| Compound | Symmetry | Case | Functional | Remark | Result |
|---|---|---|---|---|---|
| MgCd2ZnO4 | Imma | holes | HSE06 with spin–orbit coupling | - | peak thermoelectric power factor per relaxation time at 300 K 51 ×10¹⁰ W/(m K² s); peak thermoelectric power factor per relaxation time at 600 K 110 ×10¹⁰ W/(m K² s); peak thermoelectric power factor per relaxation time at 900 K 140 ×10¹⁰ W/(m K² s) |
| Li₃As | P6₃/mmc | n-type carriers | HSE06 with spin–orbit coupling | - | peak thermoelectric power factor per relaxation time at 300 K 4.5 ×10¹⁰ W/(m K² s); peak thermoelectric power factor per relaxation time at 600 K 13 ×10¹⁰ W/(m K² s); peak thermoelectric power factor per relaxation time at 900 K 22 ×10¹⁰ W/(m K² s) |
| NaVO2F2 | P21 | electrons | HSE06 with spin–orbit coupling | - | peak thermoelectric power factor per relaxation time at 300 K 31 ×10¹⁰ W/(m K² s); peak thermoelectric power factor per relaxation time at 600 K 45 ×10¹⁰ W/(m K² s); peak thermoelectric power factor per relaxation time at 900 K 52 ×10¹⁰ W/(m K² s) |
| SrSnTe₂ | P4/mmm | n-type carriers | HSE06 with spin–orbit coupling | - | peak thermoelectric power factor per relaxation time at 300 K 18 ×10¹⁰ W/(m K² s); peak thermoelectric power factor per relaxation time at 600 K 63 ×10¹⁰ W/(m K² s); peak thermoelectric power factor per relaxation time at 900 K 130 ×10¹⁰ W/(m K² s) |
| NbIrGe | Pnma | p-type carriers | r2SCAN with spin–orbit coupling | The undoped crystal's own electrons and holes change the coefficient by 10 μV/K or more up to 10²¹ per cm³ at 300 K, up to 10²¹ at 600 K and up to 10²¹ at 900 K, and the second set's often at heavier doping and lower temperature too. Those values, of which some even have their sign reversed, hang on the overlap, and on giving electrons and holes the same relaxation time | peak thermoelectric power factor per relaxation time at 300 K 0.0080 ×10¹⁰ W/(m K² s); peak thermoelectric power factor per relaxation time at 600 K 0.097 ×10¹⁰ W/(m K² s); peak thermoelectric power factor per relaxation time at 900 K 0.28 ×10¹⁰ W/(m K² s) |
| Al2Si2O7 | C2/c | electrons | HSE06 with spin–orbit coupling | - | peak thermoelectric power factor per relaxation time at 300 K 2.8 ×10¹⁰ W/(m K² s); peak thermoelectric power factor per relaxation time at 600 K 7.6 ×10¹⁰ W/(m K² s); peak thermoelectric power factor per relaxation time at 900 K 14 ×10¹⁰ W/(m K² s) |
| Li₈SnO₆ | R-3 | n-type carriers | HSE06 with spin–orbit coupling | - | peak thermoelectric power factor per relaxation time at 300 K 3.2 ×10¹⁰ W/(m K² s); peak thermoelectric power factor per relaxation time at 600 K 8.8 ×10¹⁰ W/(m K² s); peak thermoelectric power factor per relaxation time at 900 K 16 ×10¹⁰ W/(m K² s) |
| Al6C3N2 | R-3m | electrons | r2SCAN with spin–orbit coupling | The undoped crystal's own electrons and holes change the coefficient by 10 μV/K or more up to 10²⁰ per cm³ at 300 K, up to 10²⁰ at 600 K and up to 10²⁰ at 900 K, and the second set's often at heavier doping and lower temperature too. Those values hang on the gap, and on giving electrons and holes the same relaxation time. r2SCAN can close a real gap. HSE06 gives these bands a gap of 0.40 eV | maximum power factor per unit relaxation time (PF/τ) for Seebeck magnitudes ≥ 100 μV/K at 300 K 10 ×10¹⁰ W/(m K² s) |
| KCuZrS3 | Cmcm | electrons | HSE06 with spin–orbit coupling | - | peak thermoelectric power factor per relaxation time at 300 K 20 ×10¹⁰ W/(m K² s); peak thermoelectric power factor per relaxation time at 600 K 40 ×10¹⁰ W/(m K² s); peak thermoelectric power factor per relaxation time at 900 K 54 ×10¹⁰ W/(m K² s) |
| Bi₂Te₃ | C2/m | n-type carriers | r2SCAN with spin–orbit coupling | The undoped crystal's own electrons and holes change the coefficient by 10 μV/K or more up to 10¹⁹ per cm³ at 300 K, up to 10¹⁹ at 600 K and up to 10²⁰ at 900 K, and the second set's often at heavier doping and lower temperature too. Those values hang on the gap, and on giving electrons and holes the same relaxation time. r2SCAN usually makes a gap too narrow. HSE06 gives these bands a gap of 0.13 eV | peak thermoelectric power factor per relaxation time at 300 K 6.1 ×10¹⁰ W/(m K² s); peak thermoelectric power factor per relaxation time at 600 K 12 ×10¹⁰ W/(m K² s); peak thermoelectric power factor per relaxation time at 900 K 16 ×10¹⁰ W/(m K² s) |
| Tl₂SiS₃ | P-1 | p-type carriers | HSE06 with spin–orbit coupling | - | peak thermoelectric power factor per relaxation time at 300 K 14 ×10¹⁰ W/(m K² s); peak thermoelectric power factor per relaxation time at 600 K 31 ×10¹⁰ W/(m K² s); peak thermoelectric power factor per relaxation time at 900 K 46 ×10¹⁰ W/(m K² s) |
| wurtzite-stannite Cu₂MgSiS₄ | - | n-type carriers | r2SCAN with spin–orbit coupling | - | maximum power factor per unit relaxation time (PF/τ) for Seebeck magnitudes ≥ 100 μV/K at 300 K 15 ×10¹⁰ W/(m K² s) |
| LiNbO3-type ZnSnO3 | R3c | electrons | HSE06 with spin–orbit coupling | - | peak thermoelectric power factor per relaxation time at 300 K 2.0 ×10¹⁰ W/(m K² s); peak thermoelectric power factor per relaxation time at 600 K 5.6 ×10¹⁰ W/(m K² s); peak thermoelectric power factor per relaxation time at 900 K 10 ×10¹⁰ W/(m K² s) |
| Ag₂HgSnTeS₃ | Cm | p-type carriers | r2SCAN with spin–orbit coupling | The undoped crystal's own electrons and holes change the coefficient by 10 μV/K or more up to 10¹⁹ per cm³ at 300 K, up to 10²⁰ at 600 K and up to 10²⁰ at 900 K, and the second set's often at heavier doping and lower temperature too. Those values, of which some even have their sign reversed, hang on the gap, and on giving electrons and holes the same relaxation time. r2SCAN usually makes a gap too narrow. HSE06 gives these bands a gap of 0.66 eV | peak thermoelectric power factor per relaxation time at 300 K 16 ×10¹⁰ W/(m K² s); peak thermoelectric power factor per relaxation time at 600 K 32 ×10¹⁰ W/(m K² s); peak thermoelectric power factor per relaxation time at 900 K 43 ×10¹⁰ W/(m K² s) |
| BaCN2 | R-3c | holes | r2SCAN with spin–orbit coupling | - | peak thermoelectric power factor per relaxation time at 300 K 21 ×10¹⁰ W/(m K² s); peak thermoelectric power factor per relaxation time at 600 K 30 ×10¹⁰ W/(m K² s); peak thermoelectric power factor per relaxation time at 900 K 31 ×10¹⁰ W/(m K² s) |
| SrTiSi2O7 | Cmcm | electrons | r2SCAN with spin–orbit coupling | - | peak thermoelectric power factor per relaxation time at 300 K 14 ×10¹⁰ W/(m K² s); peak thermoelectric power factor per relaxation time at 600 K 17 ×10¹⁰ W/(m K² s); peak thermoelectric power factor per relaxation time at 900 K 15 ×10¹⁰ W/(m K² s) |
| hexagonal antiperovskite Ba₃SbN | P6₃/mmc | p-type carriers | HSE06 with spin–orbit coupling | - | maximum power factor per unit relaxation time (PF/τ) for Seebeck magnitudes ≥ 100 μV/K at 300 K 3.0 ×10¹⁰ W/(m K² s); maximum power factor per unit relaxation time (PF/τ) for Seebeck magnitudes ≥ 100 μV/K at 600 K 9.5 ×10¹⁰ W/(m K² s); maximum power factor per unit relaxation time (PF/τ) for Seebeck magnitudes ≥ 100 μV/K at 900 K 22 ×10¹⁰ W/(m K² s) |
| C₁₀H₁₈CaO₅ | P-1 | n-type carriers | r2SCAN with spin–orbit coupling | The electrons are so heavy that they may hop rather than move in bands, which the calculation assumes | peak thermoelectric power factor per relaxation time at 300 K 2.9 ×10¹⁰ W/(m K² s); peak thermoelectric power factor per relaxation time at 600 K 3.0 ×10¹⁰ W/(m K² s); peak thermoelectric power factor per relaxation time at 900 K 2.7 ×10¹⁰ W/(m K² s) |
| Ba₃Cu₂Sc₂O₅S₂ | I4/mmm | n-type carriers | r2SCAN with spin–orbit coupling | - | maximum power factor per unit relaxation time (PF/τ) for Seebeck magnitudes ≥ 100 μV/K at 900 K 12 ×10¹⁰ W/(m K² s) |
| Ba₂Ge | Pnma | n-type carriers | r2SCAN with spin–orbit coupling | The undoped crystal's own electrons and holes change the coefficient by 10 μV/K or more up to 10¹⁸ per cm³ at 300 K, up to 10¹⁹ at 600 K and up to 10²⁰ at 900 K, and the second set's often at heavier doping and lower temperature too. Those values hang on the gap, and on giving electrons and holes the same relaxation time. r2SCAN usually makes a gap too narrow. HSE06 gives these bands a gap of 0.33 eV | maximum power factor per unit relaxation time (PF/τ) for Seebeck magnitudes ≥ 100 μV/K at 600 K 6.8 ×10¹⁰ W/(m K² s) |
| Al₂SnO₅ | Cmcm | n-type carriers | HSE06 with spin–orbit coupling | - | peak thermoelectric power factor per relaxation time at 300 K 2.6 ×10¹⁰ W/(m K² s); peak thermoelectric power factor per relaxation time at 600 K 7.2 ×10¹⁰ W/(m K² s); peak thermoelectric power factor per relaxation time at 900 K 13 ×10¹⁰ W/(m K² s) |
| Ca₃Si₉B₃₆C | R3m | p-type carriers | r2SCAN with spin–orbit coupling | - | peak thermoelectric power factor per relaxation time at 300 K 11 ×10¹⁰ W/(m K² s); peak thermoelectric power factor per relaxation time at 600 K 18 ×10¹⁰ W/(m K² s); peak thermoelectric power factor per relaxation time at 900 K 22 ×10¹⁰ W/(m K² s) |
| Ag2SiS3 | Cc | electrons | HSE06 with spin–orbit coupling | - | peak thermoelectric power factor per relaxation time at 300 K 2.0 ×10¹⁰ W/(m K² s); peak thermoelectric power factor per relaxation time at 600 K 5.4 ×10¹⁰ W/(m K² s); peak thermoelectric power factor per relaxation time at 900 K 9.5 ×10¹⁰ W/(m K² s) |
| HgBeS₂ | Pna2₁ | p-type carriers | HSE06 with spin–orbit coupling | - | maximum power factor per unit relaxation time (PF/τ) for Seebeck magnitudes ≥ 100 μV/K at 300 K 7.9 ×10¹⁰ W/(m K² s) |
| AgCuHgSnS₄ | I-4 | p-type carriers | HSE06 with spin–orbit coupling | - | peak thermoelectric power factor per relaxation time at 300 K 16 ×10¹⁰ W/(m K² s); peak thermoelectric power factor per relaxation time at 600 K 42 ×10¹⁰ W/(m K² s); peak thermoelectric power factor per relaxation time at 900 K 68 ×10¹⁰ W/(m K² s) |
| Sr2Sc2(B2O5)(BO3)2 | P-1 | holes | r2SCAN with spin–orbit coupling | - | peak thermoelectric power factor per relaxation time at 300 K 6.7 ×10¹⁰ W/(m K² s); peak thermoelectric power factor per relaxation time at 600 K 9.6 ×10¹⁰ W/(m K² s); peak thermoelectric power factor per relaxation time at 900 K 11 ×10¹⁰ W/(m K² s) |
| Cu₃PO₄ | P-3m1 | n-type carriers | HSE06 with spin–orbit coupling | - | peak thermoelectric power factor per relaxation time at 300 K 9.1 ×10¹⁰ W/(m K² s); peak thermoelectric power factor per relaxation time at 600 K 20 ×10¹⁰ W/(m K² s); peak thermoelectric power factor per relaxation time at 900 K 30 ×10¹⁰ W/(m K² s) |
| Ba₃Sr₄O₇ | Immm | n-type carriers | HSE06 with spin–orbit coupling | - | peak thermoelectric power factor per relaxation time at 300 K 8.4 ×10¹⁰ W/(m K² s); peak thermoelectric power factor per relaxation time at 600 K 23 ×10¹⁰ W/(m K² s); peak thermoelectric power factor per relaxation time at 900 K 44 ×10¹⁰ W/(m K² s) |
| Ag₂Al₂Te₃Se | C2 | p-type carriers | r2SCAN with spin–orbit coupling | - | maximum power factor per unit relaxation time (PF/τ) for Seebeck magnitudes ≥ 100 μV/K at 300 K 5.5 ×10¹⁰ W/(m K² s) |
| Ga₂SiS | I-42d | n-type carriers | HSE06 with spin–orbit coupling | - | peak thermoelectric power factor per relaxation time at 300 K 18 ×10¹⁰ W/(m K² s); peak thermoelectric power factor per relaxation time at 600 K 65 ×10¹⁰ W/(m K² s); peak thermoelectric power factor per relaxation time at 900 K 120 ×10¹⁰ W/(m K² s) |
| Ag2InF5 | Cmcm | holes | HSE06 with spin–orbit coupling | - | peak thermoelectric power factor per relaxation time at 300 K 12 ×10¹⁰ W/(m K² s); peak thermoelectric power factor per relaxation time at 600 K 13 ×10¹⁰ W/(m K² s); peak thermoelectric power factor per relaxation time at 900 K 13 ×10¹⁰ W/(m K² s) |
| paraelectric Sn₂P₂S₆ | - | p-type carriers | r2SCAN with spin–orbit coupling | - | peak thermoelectric power factor per relaxation time at 300 K 13 ×10¹⁰ W/(m K² s); peak thermoelectric power factor per relaxation time at 600 K 25 ×10¹⁰ W/(m K² s); peak thermoelectric power factor per relaxation time at 900 K 28 ×10¹⁰ W/(m K² s) |